Computed values

According to r²SCAN, Pd$_4$Mg$_2$ScCa (space group #166) has a ΔE$_{hull}$ of 40 meV atom⁻¹, a crystal binding energy relative to isolated atoms of 3.97 eV atom⁻¹, a DOS at the Fermi level of 0.43 per eV per atom, a γ$_{band}$ of 8.08 mJ/(mol K²) and a crystal density of 6.49 g/cm³.
At the r²SCAN level, Rh$_2$ScSi (space group #139) shows a ΔE$_{hull}$ of 69 meV atom⁻¹, a crystal binding energy relative to isolated atoms of 5.90 eV atom⁻¹, a DOS at the Fermi level of 0.27 per eV per atom, a γ$_{band}$ of 2.52 mJ/(mol K²) and a crystal density of 8.08 g/cm³.
According to r²SCAN+U, FeMg$_2$SbO$_6$ (space group #146) has a molar heat capacity at constant volume at 50 K of 12 J/(mol K), a molar heat capacity at constant volume at 100 K of 55 J/(mol K), a molar heat capacity at constant volume at 200 K of 138 J/(mol K), a molar heat capacity at constant volume at 298 K of 184 J/(mol K), a molar heat capacity at constant volume at 600 K of 229 J/(mol K) and a molar heat capacity at constant volume at 1000 K of 242 J/(mol K).
According to r²SCAN+rVV10, InSc$_2$Tl$_3$Te$_6$ (space group #12) has a ΔE$_{hull}$ of 44 meV atom⁻¹, a crystal binding energy relative to isolated atoms of 3.60 eV atom⁻¹, a DOS at the Fermi level of 0.16 per eV per atom, a γ$_{band}$ of 4.4 mJ/(mol K²), a crystal density of 6.93 g/cm³ and a heat of formation with spin-orbit effects included of -0.798 eV atom⁻¹.
According to r²SCAN, La2MgNi2 (space group Immm) has a ΔE$_{hull}$ of 52 meV atom⁻¹, a crystal binding energy relative to isolated atoms of 3.97 eV atom⁻¹, a DOS at the Fermi level of 0.85 per eV per atom, a γ$_{band}$ of 10.00 mJ/(mol K²) and a crystal density of 6.24 g/cm³.
At the r²SCAN level, Mn$_2$Nb$_9$Ge$_8$ (space group #62) shows a ΔE$_{hull}$ of 44 meV atom⁻¹, a crystal binding energy relative to isolated atoms of 5.45 eV atom⁻¹, a DOS at the Fermi level of 0.44 per eV per atom, a γ$_{band}$ of 19.6 mJ/(mol K²) and a crystal density of 8.13 g/cm³.
At the r²SCAN level, SnIn$_2$La$_8$ (space group #71) shows a ΔE$_{hull}$ of 79 meV atom⁻¹, a crystal binding energy relative to isolated atoms of 4.00 eV atom⁻¹, a DOS at the Fermi level of 0.97 per eV per atom, a γ$_{band}$ of 25.1 mJ/(mol K²), a crystal density of 6.50 g/cm³ and a heat of formation with spin-orbit effects included of -0.409 eV atom⁻¹.
According to r²SCAN, Ag$_2$Y$_5$Te (space group #140) has a ΔE$_{hull}$ of 32 meV atom⁻¹, a crystal binding energy relative to isolated atoms of 4.11 eV atom⁻¹, a DOS at the Fermi level of 0.61 per eV per atom, a γ$_{band}$ of 11.52 mJ/(mol K²), a crystal density of 6.04 g/cm³ and a heat of formation with spin-orbit effects included of -0.529 eV atom⁻¹.
According to r²SCAN, NiFeP (space group #119) has a ΔE$_{hull}$ of 50 meV atom⁻¹, a crystal binding energy relative to isolated atoms of 4.62 eV atom⁻¹, a DOS at the Fermi level of 0.45 per eV per atom, a γ$_{band}$ of 3.21 mJ/(mol K²) and a crystal density of 6.66 g/cm³.
According to r²SCAN, Cu$_2$C$_2$N$_3$H$_2$Br$_2$ (space group #15) has a vibrational entropy S$_{vib}$ at T = 50 K of 42 J/(mol K), a vibrational entropy S$_{vib}$ at T = 100 K of 98 J/(mol K), a vibrational entropy S$_{vib}$ at T = 200 K of 180 J/(mol K), a vibrational entropy S$_{vib}$ at T = 298 K of 240 J/(mol K), a vibrational entropy S$_{vib}$ at T = 600 K of 370 J/(mol K) and a vibrational entropy S$_{vib}$ at T = 1000 K of 485 J/(mol K).
According to PBEsol+DMFT, Fe$_6$NbTa (space group #123) has an electronic specific heat coefficient C$_{el}$/T of 78.040 mJ/(mol K²).
At the r²SCAN level, W$_7$Ta (space group #123) shows a gravimetric heat capacity (T = 300 K) of 0.131 J/g·K and an electronic heat capacity of 2.4 J/(mol K).